{"formula": "monoclinic FeMnSi2", "sg": "P21", "xc": "DFT-r2SCAN", "formation energy E_f of the most favorable swap defect between two different elements [eV]": -0.20}
{"formula": "hexagonal MnTiSi", "sg": "P-62m", "case": "elements: metals", "xc": "DFT-r2SCAN", "formation energy E_f of the most favorable swap defect between two different elements [eV]": 1.42}
{"formula": "tetragonal BeCa2Sb2", "sg": "I-42d", "case": "elements: metals", "xc": "r²SCAN+rVV10", "remark": "another defect is cheaper", "formation energy E_f of the most favorable swap defect between two different elements [eV]": 3.93}
{"formula": "cubic PbAuY", "sg": "F-43m", "xc": "DFT-r2SCAN", "formation energy E_f of the most favorable swap defect between two different elements [eV]": 2.51}